Computed values

r²SCAN run on NbPSe (0 1 0) surface (space group Immm, no. 71), P termination above Nb2Se2 finished: Δz of surface P (positive away from the slab center) = -0.07 Å
r²SCAN run on C5A3 (Ca5Al6O14) (space group Cmc21, no. 36) finished: maximum phonon wavenumber = 945 cm⁻¹, frequency of the uppermost LO branch as q → 0 = 945 cm⁻¹, average phonon frequency = 419 cm⁻¹, Debye temperature from the mean phonon frequency = 804 K, widest phononic band gap = 36 cm⁻¹, zero-point vibrational energy = 77.9 meV/atom
r2SCAN+rVV10 run on W(S0.75Se0.25)2 (space group P63/mmc, no. 194), random solid solution finished: E_mix = 1.9 meV/atom, Ω (regular solution model) = 0.015 eV per shared site, volumetric mass density = 7.98 g/cm^3, volume in excess of the Vegard's law prediction = 0.5 %
r2SCAN+rVV10 run on CsK2At3 (space group P-3m1) finished: V_zz at the Cs nucleus = -3.25 ×10²¹ V/m², η of the EFG at Cs = 0.00, Cs quadrupolar coupling magnitude = 0.269 MHz, frequency of the uppermost Cs NQR line = 0.058 MHz, V_zz at the K nucleus = 0.22 ×10²¹ V/m², η of the EFG at K = 0.00